According to DFT (r2SCAN), La3Pd3Al8 [C2/m] has a bulk modulus of 90 GPa.